Calculated properties

| Formula | Symmetry | Functional | Width of the clear window above the lowest plasmon [eV] | Width of the hyperbolic range of photon energy [eV] | Chroma C* | Lightness L* | Redness a* | Yellowness b* |
|---|---|---|---|---|---|---|---|---|
| Ag2WMoO6 | Fm-3m | r²SCAN | 0.00 | 0.00 | 29 | 38 | 25 | -15 |